DFT results

compound; symmetry; functional; remark; total magnetic moment [μB per formula unit]
Ag3TeSe4; Cmmm; DFT (PBEsol); -; 0.00
Rb2PdBr4; P4/mmm; r2SCAN+rVV10; -; 0.00
defect chalcopyrite cadmium thiogallate; I-4; r2SCAN+rVV10; -; 0.00
RbCoTiS3; P21/m; DFT (r2SCAN); -; 0.00
Bi3FeO; Pm-3m; TPSS; "not the ground state; doubtful"; 2.36
YSc5Ag4; P4/mmm; DFT (r2SCAN); -; 0.00
manganese(II) nitride (Mn3N2); R-3c; DFT (PBEsol); other calculations of this phase find no net moment; 3.55
LiYCl4; I41/a; r2SCANh; -; 0.00
BiMoS3; P1; r2SCAN+rVV10; -; 0.00
LaBiAl2S6; Pmn21; DFT (r2SCAN); -; 0.00
Sr2Ni3Al9; Cmcm; DFT (PBE); -; 0.00
rhombohedral nickel trifluoride; R-3c; DFT (r2SCAN); -; 1.0
NaV3Se6; Cm; DFT (r2SCAN); the magnetic order is undecided; 4.04
AgInSiTe4; I-4; DFT (r2SCAN); -; 0.00
Y12Cu5Sn; Immm; DFT (r2SCAN); -; 0.00
Pu2Ni2In; P4/mbm; PBEsol+SOC; not the ground state; 9.16
Na2PdC2; Fddd; r2SCAN+rVV10; -; 0.00
Fe2Rh3; P-3m1; DFT (r2SCAN); -; 0.00
Cs6PdPt2; Immm; DFT (PBE); -; 0.00
SrGeO3; Pm-3m; DFT (r2SCAN); -; 0.00
manganese thiochromite (MnCr2S4); P63mc; DFT (r2SCAN); -; 6.00
Ca3ZrOsO7; I4mm; DFT (PBEsol); -; 0.13
CsCl-type VFe; -; DFT (r2SCAN); -; 0.81
V6Co16Ge7; Fm-3m; DFT (PBE); -; 0.00